Calculated properties

With r2SCAN+rVV10, we obtain for C14H12BBrF4O2 in P-1 a mean atoms-in-molecules (AIM) charge on C of 0.12 e, a mean atoms-in-molecules (AIM) charge on H of 0.10 e, a mean atoms-in-molecules (AIM) charge on B of 2.51 e, a mean atoms-in-molecules (AIM) charge on O of -1.18 e, a mean atoms-in-molecules (AIM) charge on Br of 0.41 e and a mean atoms-in-molecules (AIM) charge on F of -0.87 e.
Calculations on Si on V's site in Ba3(VO)2(PO4)4 in P-1 with r2SCAN with HSE06 band edges yield an E_ZPL (hole capture, initial charge -1) of 2.34 eV, a reorganisation energy λ for hole capture by a centre of charge -1 of 1.24 eV, an average vibrational quantum for hole capture by a center of charge -1 of 56 meV, a lower limit of the Huang-Rhys parameter for hole capture at q = -1 of 22.2, a ΔEb (classical, nonradiative hole capture, q = -1) of 0.24 eV and a luminescence band maximum for radiative capture of a hole by the defect with charge -1 of 1.10 eV.
Calculations on HfPt5P in P4/mmm with r²SCAN (remark: metallic, and in good metals electrons carry most of the heat) yield a bulk-to-shear modulus ratio of 3.64, a longitudinal wave speed cL of 4.24 km s⁻¹, a transverse elastic wave velocity vt of 1.90 km s⁻¹, an average elastic wave velocity vm of 2.15 km s⁻¹, a Debye temperature (ΘD) of 255 K and a minimum lattice thermal conductivity of 0.71 W/(m K).
Calculations on mobile holes (h⁺) in BaNb2O11P2 in R-3m with HSE06+SOC yield a peak thermoelectric power factor per relaxation time at 300 K of 31 ×10¹⁰ W/(m K² s), a peak thermoelectric power factor per relaxation time at 600 K of 41 ×10¹⁰ W/(m K² s) and a peak thermoelectric power factor per relaxation time at 900 K of 45 ×10¹⁰ W/(m K² s).
With HSE06, we obtain for Fe4Nb5Pd2Ti in I4/mmm a volume of 14.4 Å3/atom.
With r²SCAN, we obtain for Fe19Ge12 in C2 a mean atoms-in-molecules (AIM) charge on Fe of 0.19 e and a mean atoms-in-molecules (AIM) charge on Ge of -0.30 e.
Calculations on BiO4Sm in C2/c with r2SCAN shifted to the HSE06 gap (remark: 4f levels left out) yield a theoretical absorption threshold measured from the band-gap energy of 0.15 eV, a photon energy at which the direct absorption coefficient reaches 10 μm⁻¹ of 3.11 eV, a direct-transition absorption coefficient α(589 nm) of 0.00 per μm and a theoretical maximum power conversion efficiency of a 0.5 μm thick solar cell from direct absorption of 13.1 %.
Calculations on CaN3Zr2 in Immm with r²SCAN yield a theoretical bandgap energy of 0.00 eV.
Calculations on Mo6NbS8 in P1 with r²SCAN yield a B0 of 61 GPa.
With r²SCAN, we obtain for SrNiRuGe2 in I-4m2 (-1.6% biaxial strain in the (100) plane) a cell parameter along the c axis of 10.99 Å, a ρ_calc of 7.163 g/cm^3, a mean nearest-neighbor separation of 2.554 Å, a min. Sr–1NN distance of 3.233 Å, a longest Sr bond length in the first coordination shell of 3.453 Å and a strain perpendicular to the (100) plane of 1.067 %.
With MACE-MPA-0 (machine-learned potential), we obtain for Zn5S3Te2 in C2 a Debye temperature from elastic constants of 270.3 K.
Calculations on As4Ni4Ti2Zr in Pm with r²SCAN yield a Zr 4d PDOS at EF (states/eV/Zr atom) of 0.23, a Ti 3d PDOS at EF (states/eV/Ti atom) of 0.45, a Ni 3d PDOS at EF (states/eV/Ni atom) of 0.18, an As 4s PDOS at EF (states/eV/As atom) of 0.004 and an As 4p PDOS at EF (states/eV/As atom) of 0.065.